orthorhombic Ra<sub>2</sub>Tl<sub>2</sub>O<sub>5</sub> (space group Ima2) / r2SCAN meta-GGA / cell volume V (Z = 4): 684.7 Å³